Simulation summary

- hexagonal magnesium boron nitride (Mg3BN3) (space group P6_3/mmc), B-on-N antisite (B_{N}), on the 4e position, fractional coordinates 0, 0, 0.08: HSE (remark: further charges may be stable) transition level ε(0/-1) measured from the VBM 1.56 eV, transition level ε(0/-1) measured down from the CBM 0.97 eV, transition level ε(-1/-2) measured from the VBM 2.42 eV, transition level ε(-1/-2) measured down from the CBM 0.11 eV